formula & symmetry & system & method & remark & result \\
\hline
PdAlSb & F4̄3m, #216 & - & PBEsol+DMFT & - & Sommerfeld coefficient 1.920 mJ/(mol K²) \\
LaFeRuP2 & I-4m2 & - & r²SCAN & - & E_hull 59 meV atom⁻¹; cohesive energy 5.31 eV per atom; density of states at the Fermi energy 0.71 per eV per atom; bare Sommerfeld coefficient 8.35 mJ/(mol K²); density ρ 7.00 g/cc \\
BaWTeO₅F₂ & P2₁/c, #14 & - & r²SCAN & - & molar heat capacity at constant volume at 50 K 51 J/(mol K); molar heat capacity at constant volume at 100 K 101 J/(mol K); molar heat capacity at constant volume at 200 K 164 J/(mol K); molar heat capacity at constant volume at 298 K 197 J/(mol K); molar heat capacity at constant volume at 600 K 232 J/(mol K); molar heat capacity at constant volume at 1000 K 243 J/(mol K) \\
Rb₂NaCu₂Br₆ & C2/m, #12 & - & r²SCAN+U+rVV10 & - & E_hull 58 meV atom⁻¹; density of states at the Fermi energy 0.27 per eV per atom; bare Sommerfeld coefficient 6.9 mJ/(mol K²); density ρ 3.86 g/cc \\
AgAlSe₂ & P3m1, #156 & - & r²SCAN & - & S_vib(50 K) 34.0 J/(mol K); S_vib(100 K) 70.4 J/(mol K); S_vib(200 K) 124.8 J/(mol K); S_vib(298 K) 161.6 J/(mol K); S_vib(600 K) 228.8 J/(mol K); S_vib(1000 K) 279.6 J/(mol K) \\
Nb₂RuIr & P4/mmm, #123 & - & r²SCAN & - & E_hull 83 meV atom⁻¹; cohesive energy 6.95 eV per atom; density of states at the Fermi energy 1.01 per eV per atom; bare Sommerfeld coefficient 9.56 mJ/(mol K²); density ρ 12.56 g/cc; energy of formation including the spin-orbit interaction -0.379 eV per atom \\
Ni₂TiGa & P6₃/mmc, #194 & - & r²SCAN & - & E_hull 81 meV atom⁻¹; cohesive energy 4.68 eV per atom; density of states at the Fermi energy 0.28 per eV per atom; bare Sommerfeld coefficient 2.64 mJ/(mol K²); density ρ 7.51 g/cc \\
Hf₂Ni₂Al & Cmmm, #65 & - & r²SCAN & - & E_hull 76 meV atom⁻¹; cohesive energy 5.65 eV per atom; density of states at the Fermi energy 0.62 per eV per atom; bare Sommerfeld coefficient 7.35 mJ/(mol K²); density ρ 10.35 g/cc; energy of formation including the spin-orbit interaction -0.534 eV per atom \\
Ba₃Au₂Si₄ & C2/m, #12 & - & r²SCAN & - & E_hull 43 meV atom⁻¹; cohesive energy 4.15 eV per atom; density of states at the Fermi energy 0.63 per eV per atom; bare Sommerfeld coefficient 13.41 mJ/(mol K²); density ρ 6.34 g/cc; energy of formation including the spin-orbit interaction -0.648 eV per atom \\
LaCrC2 & Amm2 & - & PBEsol+DMFT & - & Sommerfeld coefficient 18.508 mJ/(mol K²) \\
HfAl₄C₄ & P3̄m1, #164 & - & r²SCAN & - & 300 K volume 11.79 Å³ per atom; ρ(300 K) 5.23 g/cc; static bulk modulus B0 188 GPa; bulk modulus B at 0 K 183 GPa; bulk modulus B at 300 K 181 GPa; heat capacity at constant pressure (T = 300 K) 156.6 J/(mol K) \\
Tl2GeO3 & Cmc21 & - & r²SCAN+rVV10 & - & S_vib(50 K) 40.2 J/(mol K); S_vib(100 K) 85.8 J/(mol K); S_vib(200 K) 151.8 J/(mol K); S_vib(298 K) 198.0 J/(mol K); S_vib(600 K) 291.6 J/(mol K); S_vib(1000 K) 365.4 J/(mol K) \\
Y₄IrPd₂ & R3̄m, #166 & - & r²SCAN & - & E_hull 77 meV atom⁻¹; cohesive energy 5.32 eV per atom; density of states at the Fermi energy 0.40 per eV per atom; bare Sommerfeld coefficient 6.58 mJ/(mol K²); density ρ 7.64 g/cc; energy of formation including the spin-orbit interaction -0.770 eV per atom \\
Ta₃Ru₅ & Cmmm, #65 & - & r²SCAN & - & E_hull 39 meV atom⁻¹; cohesive energy 7.28 eV per atom; density of states at the Fermi energy 0.57 per eV per atom; bare Sommerfeld coefficient 10.80 mJ/(mol K²); density ρ 14.34 g/cc; energy of formation including the spin-orbit interaction -0.368 eV per atom \\
Co₄Al₅Si₃ & P4̄3m, #215 & - & PET-OMAD-S (machine-learned potential) & - & mean linear thermal expansivity at 300 K 10.25 ×10⁻⁶ K⁻¹; mode-averaged Grüneisen parameter at T = 300 K 1.633; constant-pressure heat capacity (Cp) at 300 K 267.4 J/(mol K); entropy at 298.15 K 284.8 J/(mol K) \\
BaAu₂ZnIn & I4̄m2, #119 & - & r²SCAN & - & E_hull 32 meV atom⁻¹; cohesive energy 3.13 eV per atom; density of states at the Fermi energy 0.51 per eV per atom; bare Sommerfeld coefficient 6.00 mJ/(mol K²); density ρ 9.57 g/cc; energy of formation including the spin-orbit interaction -0.590 eV per atom \\
Co₂ZrGe₂ & I4/mmm, #139 & - & PBEsol+DMFT & - & Sommerfeld coefficient 10.095 mJ/(mol K²) \\
La₆Sn₃O₂ & I4/mmm, #139 & - & r²SCAN+rVV10, harmonic, at constant volume & - & CV(298 K) from r2SCAN harmonic phonons 262 J/(mol K) \\
ScFe₄As₂ & P4₂/mnm, #136 & - & PBEsol+DMFT & - & Sommerfeld coefficient 50.911 mJ/(mol K²) \\
cementite-type Cr₃C & - & - & r²SCAN & - & molar heat capacity at constant volume at 50 K 6.4 J/(mol K); molar heat capacity at constant volume at 100 K 31.2 J/(mol K); molar heat capacity at constant volume at 200 K 65.2 J/(mol K); molar heat capacity at constant volume at 298 K 80.4 J/(mol K); molar heat capacity at constant volume at 600 K 94.0 J/(mol K); molar heat capacity at constant volume at 1000 K 97.6 J/(mol K) \\
BaLaAgSe2S & Cmcm & - & r²SCAN+rVV10 & - & S_vib(50 K) 38.4 J/(mol K); S_vib(100 K) 100.8 J/(mol K); S_vib(200 K) 189.6 J/(mol K); S_vib(298 K) 246.0 J/(mol K); S_vib(600 K) 348.6 J/(mol K); S_vib(1000 K) 424.2 J/(mol K) \\
Mg3Ti3In2 & Amm2 & - & r²SCAN & - & E_hull 48 meV atom⁻¹; cohesive energy 3.11 eV per atom; density of states at the Fermi energy 0.37 per eV per atom; bare Sommerfeld coefficient 6.96 mJ/(mol K²); density ρ 4.67 g/cc \\
VFe₃ & Pm3̄m, #221 & -0.5% axial strain in the [111] direction & PBEsol+DMFT & - & Sommerfeld coefficient 51.72 mJ/(mol K²) \\
amorphous Hf₀.₃₆Si₀.₂₆Nb₀.₂₃Y₀.₁₅O₂.₀₄ & - & - & r²SCAN+rVV10 & a learned potential made the glass & lattice vibrational entropy at 300 K 2.23 k_B per atom; zero-point energy per atom 77.4 meV atom⁻¹ \\